When orthorhombic tetraindium triselenide (In4Se3) (space group Pnnm) (temperature: 600, bands: hse06, carriers: electrons, doping: 19) is calculated with phonons at Γ and the response to a field (r2SCAN+rVV10), the relative permittivity ε_r (static, AMSET input) is 27.3 and the effective polar phonon energy is 15 meV.
When monoclinic BaS4Sn3 (space group Pm) is calculated with phonons at Γ and the response to a field (r2SCAN+rVV10), the relative permittivity ε_r (static, AMSET input) is 24.3 and the effective polar phonon energy is 25 meV.